First-principles data

Q: What does DFT-r2SCAN give for MAX-phase Zr2InN (-0.75% uniaxial strain parallel to [0001])?
A: The lowest zone-center optical phonon frequency (negative if imaginary) is 67.45 cm-1.